formula & space group & theory & result \\
\hline
Al12P9SbAs2 & Cm & PBE & cell volume (Z = 2) 1054 Å³ \\
Ag$_{3}$Ru$_{2}$Sb(SO$_{4}$)$_{6}$ & C2, #5 & r2SCAN+U & cell volume 955.4 Å³; number of atoms in the cell 72 \\